DFT results

At the r2SCAN+U level, barium iron tantalate (space group Cmmm) shows a conventional cell volume (Z = 4) of 538.4 Å³ and a volume per atom of 13.46 Å³.
At the r2SCAN level, NiRh2Sb3Te3 (space group Pmn2_1) shows a conventional cell volume (Z = 2) of 411.7 Å³ and a volume per atom of 22.87 Å³.
At the PBE level, In2Mn2N3Cl3 (space group P-6m2) shows a conventional cell volume of 170.8 Å³ and a number of atoms in the cell of 10.
According to PBEsol, Rb2AgInCl6 double perovskite (space group Fm-3m) has a conventional cell volume of 1094 Å³ and a number of formula units Z of 4.
At the PBEsol level, SnInO4 (space group I-4m2) shows a conventional cell volume (Z = 2) of 173.5 Å³.
At the PET-OMAD-S (machine-learned potential) level, Li2CaAg2As2 (space group R-3m) shows a conventional cell volume (hexagonal axes, Z = 3) of 381.8 Å³.
According to r2SCAN, Sr2In3Ge (space group Pmm2) has a conventional cell volume (6 atoms) of 183.7 Å³.
At the r2SCAN+D3(BJ) level, La2Te2S (space group R-3m) shows a conventional cell volume (hexagonal axes, 15 atoms) of 532.5 Å³.
At the PBEsol level, ZrTiFe2Ir2Al2 (space group P-4m2) shows a conventional cell volume of 110.0 Å³ and a number of formula units Z of 1.
At the r2SCAN level, Li5V3O8 (space group F222) shows a conventional cell volume (64 atoms) of 535.7 Å³.
At the r2SCAN level, W5Ru3 (space group P-4m2) shows a conventional cell volume (Z = 1) of 121.3 Å³.
At the r2SCAN+D3(BJ) level, mercury(I) bromide (space group I4/mmm) shows a conventional cell volume of 243.5 Å³ and a number of atoms in the cell of 8.